Calculated properties

formula	symmetry	system	functional	remark	result
MgHgCd2Se4	I-42m	Li on Mg's site	r2SCAN+rVV10 with HSE06 band edges	-	transition level above valence band (+1/-1) 0.33 eV; transition level below conduction band (+1/-1) 1.28 eV
beta-Si$_3$N$_4$	-	$\mathrm{Si_{N}}$–$\mathrm{Hf_{Si}}$ pair	PBE0	Hf_Si–Si_N(+3) may not be converged	transition level above valence band (+3/+1) 2.01 eV
Li2ZnSnSe4	Pc	Sb on Sn's site	HSE06	-	transition level above valence band (+1/0) 1.49 eV; transition level below conduction band (+1/0) 1.08 eV; transition level above valence band (0/-1) 1.98 eV; transition level below conduction band (0/-1) 0.59 eV
cubic MgHg$_3$Te$_4$	P$\bar{4}$3m	$\mathrm{Li_{Mg}}$ center	HSE06	-	transition level above valence band (+1/0) 0.00 eV; transition level below conduction band (+1/0) 0.76 eV; transition level above valence band (0/-1) 0.03 eV; transition level below conduction band (0/-1) 0.74 eV
trigonal In$_2$TeO$_6$	P321	$\mathrm{V_{In}}$ center, 3f site at (0.71, 0, 0.5)	HSE06	-	transition level above valence band (-2/-3) 2.19 eV; transition level below conduction band (-2/-3) 0.90 eV
orthorhombic Ba$_2$OSe	Pmn2$_1$	$\mathrm{N_{O}}$ center	HSE06	-	transition level above valence band (+2/0) 0.45 eV; transition level below conduction band (+2/0) 2.45 eV; transition level above valence band (0/-1) 1.40 eV; transition level below conduction band (0/-1) 1.50 eV
xenotime YPO4	I41/amd	Zr on Y's site	r2SCAN with HSE06 band edges	-	transition level above valence band (+1/0) 5.18 eV; transition level below conduction band (+1/0) 2.64 eV; transition level above valence band (0/-1) 7.64 eV
AsS	Pbcn	Cl on S's site, site 8d at 0.13 0.12 0.45	HSE06	-	transition level above valence band (+1/-1) 0.92 eV; transition level below conduction band (+1/-1) 0.29 eV